r2SCAN meta-GGA run on Rb3LaAs2O6 in P-3m1 finished: energy offset between the first and second valence bands = 0.33 eV